Calculated properties

Q: What does HSE06 + spin-orbit coupling give for electron carriers in Bi2Ge2Se5 [P-3m1]?
A: The maximum S²σ/τ at 300 K for abs(S) ≥ 100 μV/K is 1.9 ×10¹⁰ W/(m K² s) and the maximum S²σ/τ at 600 K for abs(S) ≥ 100 μV/K is 6.1 ×10¹⁰ W/(m K² s).

Q: What does r2SCAN + spin-orbit coupling give for holes in LuY7O12 [I212121] (remark: The holes are so heavy that they may hop rather than move in bands, which the calculation assumes)?
A: The peak thermoelectric power factor per relaxation time at 300 K is 3.5 ×10¹⁰ W/(m K² s), the peak thermoelectric power factor per relaxation time at 600 K is 3.7 ×10¹⁰ W/(m K² s) and the peak thermoelectric power factor per relaxation time at 900 K is 4.2 ×10¹⁰ W/(m K² s).

Task: estimate the HSE06 + spin-orbit coupling result for hole carriers in zinc hydrazinecarboxylate [Pc].
Answer: peak thermoelectric power factor per relaxation time at 300 K 19 ×10¹⁰ W/(m K² s), peak thermoelectric power factor per relaxation time at 600 K 30 ×10¹⁰ W/(m K² s) and peak thermoelectric power factor per relaxation time at 900 K 31 ×10¹⁰ W/(m K² s)

Task: estimate the r2SCAN + spin-orbit coupling result for electron carriers in Sb16Se21S3 [P-1] (remark: The undoped crystal's own electrons and holes change the coefficient by 10 μV/K or more up to 10¹⁸ per cm³ at 900 K, and the second set's often at heavier doping and lower temperature too. Those values hang on the gap, and on giving electrons and holes the same relaxation time. r2SCAN usually makes a gap too narrow).
Answer: peak thermoelectric power factor per relaxation time at 300 K 11 ×10¹⁰ W/(m K² s), peak thermoelectric power factor per relaxation time at 600 K 19 ×10¹⁰ W/(m K² s) and peak thermoelectric power factor per relaxation time at 900 K 24 ×10¹⁰ W/(m K² s)